DFT results

When zinc azide (Zn(N$_3$)$_2$) (space group P2$_1$/c, monoclinic) is calculated with r2SCAN+rVV10, the Δa/a (%) per 1% ΔV/V is 0.20, the relative change in lattice constant b (%) for a volume expansion of 1% is 0.45 and the Δc/c$_0$ in percent at a ΔV/V$_0$ of 1% is 0.42.

When wolframite InTaO4 (space group P2/c) is calculated with r²SCAN, the Δa/a (%) per 1% ΔV/V is 0.28, the relative change in lattice constant b (%) for a volume expansion of 1% is 0.41 and the Δc/c$_0$ in percent at a ΔV/V$_0$ of 1% is 0.31.